Computed values

Compound	Symmetry	Method	Remark	Result
CO2	P4_2/mnm	r2SCAN+rVV10	-	cell volume (Z = 2) 80.94 Å³
Mn3Si	Pm-3n	HISS	doubtful	unit cell volume (Z = 2) 128.1 Å³
RbIF	I4/mmm	r2SCAN+SOC	-	cell volume V 366.2 Å³; number of formula units Z 4
RbPu2F7	Cmmm	r2SCAN+U	-	cell volume 400.6 Å³; number of atoms in the cell 20; volume per atom 20.03 Å³